1. Cd4CoPo5 in I-4: r²SCAN critical temperature for antiferromagnetic order 57 K, magnetic ordering temperature in the mean-field approximation 74 K, Weiss constant θ -79 K, bandwidth of the spin-wave dispersion 14 meV, highest magnon speed 10 km/s, minimum spin-wave velocity 7.4 km/s